Rb3K5Nb8N16 [P-1, no. 2] was studied in r²SCAN, where its cell volume V equals 1183 Å³ and its number of atoms in the cell equals 64. Within SevenNet-0 (machine-learned potential), Ni2InSb [Pmn21] is found to have a cell volume (8 atoms) of 132.5 Å³. Within HSE06, Y2SnC [R-3m] is found to have a unit cell volume (hexagonal axes, 12 atoms) of 268.2 Å³. CsCl-type LaZn [Pm-3m, no. 221] was studied in PBE+D3, where its volume of the conventional unit cell (Z = 1) equals 50.93 Å³. Within HSE12, CaZnSn [F-43m, no. 216] is found to have a unit cell volume (12 atoms) of 299.8 Å³. Within PET-OMAD-S (machine-learned potential), Ag4In3SnSb4 [Pm] is found to have a conventional cell volume (Z = 1) of 272.6 Å³. Within r2SCAN+D3(BJ), C26H8Br2F14N2O4 [P-1] is found to have a conventional cell volume of 635.3 Å³ and a number of atoms in the cell of 56. Within PET-OMAD-S (machine-learned potential), In2GaBSb3P [Pmm2, no. 25] is found to have a unit cell volume (Z = 1) of 208.1 Å³. PdCuInBi [P3m1] was studied in PET-MAD-S 1.6 (machine-learned potential), where its unit-cell volume (4 atoms) equals 81.80 Å³. Within r²SCAN, Ba2MoSnAs4 [P21/m, no. 11] is found to have a cell volume V of 491.4 Å³, a number of formula units Z of 2 and a volume per atom of 30.71 Å³. Within r2SCAN+rVV10, PrNdTe2 [P4/mmm] is found to have a conventional cell volume of 128.4 Å³ and a number of atoms in the cell of 4. Zr2CuAuIn2 [P-4m2, no. 115] was studied in PBEsol, where its cell volume V (Z = 1) equals 124.3 Å³. TaAg3 [Pm-3m, no. 221] was studied in MACE-MPA-0 (machine-learned potential), where its volume of the conventional unit cell (4 atoms) equals 72.62 Å³ and its volume per atom equals 18.15 Å³. chalcopyrite AgAlTe2 was studied in r²SCAN, where its unit cell volume equals 490.7 Å³ and its number of atoms in the cell equals 16. Within r²SCAN, Cu3Zr5Te12 [P-3m1, no. 164] is found to have a cell volume (20 atoms) of 599.4 Å³. Si4CGe3 [Amm2] was studied in PET-OMAD-S (machine-learned potential), where its unit cell volume (16 atoms) equals 292.3 Å³ and its volume per atom equals 18.27 Å³. Within r²SCAN, Zr3Rh [P4/mmm] is found to have a cell volume V (Z = 1) of 81.00 Å³. Within rev-vdW-DF2, BiRuO3 [P4mm, no. 99] is found to have a cell volume (5 atoms) of 64.18 Å³. Within r²SCAN, Ru2Ir3B3 [P3m1] is found to have a volume of the unit cell (Z = 1) of 90.64 Å³ and a volume per atom of 11.33 Å³. Ba5Si2Te [I4/mcm] was studied in r²SCAN, where its cell volume V equals 1240 Å³ and its number of atoms in the cell equals 32. Zr3Sn [Pmmn] was studied in PET-OMAD-S (machine-learned potential), where its unit-cell volume (Z = 2) equals 172.6 Å³. HfGeSi4N8 [Pm, no. 6] was studied in GFN1-xTB (tight binding), where its unit cell volume (Z = 1) equals 170.5 Å³. WZ GaAs was studied in GFN1-xTB (tight binding), where its unit-cell volume equals 96.27 Å³, its number of atoms in the cell equals 4 and its volume per atom equals 24.07 Å³. B4AlSb2PAs2 [Imm2] was studied in PET-MAD-S 1.6 (machine-learned potential), where its cell volume (Z = 2) equals 333.2 Å³ and its volume per atom equals 16.66 Å³.